{"compound": "chromium titanium aluminium carbide (TiCr₂AlC₂)", "space_group": "P6₃/mmc", "system": "[0001] axis strained uniaxially by +2%", "method": "DFT (PBEsol)", "computed E_g [eV]": 0.00}
{"compound": "TaPaTl₂O₆", "space_group": "Fm3̄m", "method": "HSE06 hybrid DFT", "computed E_g [eV]": 3.15}
{"compound": "C₄H₈N₂O₄", "space_group": "C2/m", "system": "shear strain of +1.2% between the [100] and [010] directions", "method": "OFR2", "computed E_g [eV]": 2.91}
{"compound": "Ti₃Sr₂O₈", "space_group": "C2/m", "method": "GW (G0W0 from r2SCAN)", "computed E_g [eV]": 4.95}
{"compound": "PuAg₄F₁₀", "space_group": "I4/m", "method": "r2SCAN meta-GGA", "computed E_g [eV]": 0.00}
{"compound": "Be2F3I", "space_group": "Cm", "system": "+0.5% uniaxial strain along [010]", "method": "rev-vdW-DF2", "computed E_g [eV]": 4.61}
{"compound": "ordered Fr₂KI₀.₅Cl₂.₅", "space_group": "P3̄m1", "system": "pressure: 4 GPa", "method": "HSE06 hybrid DFT", "computed E_g [eV]": 4.49}
{"compound": "Ga2TeSe2", "space_group": "I41md", "method": "GW (G0W0 from r2SCAN)", "computed E_g [eV]": 2.99}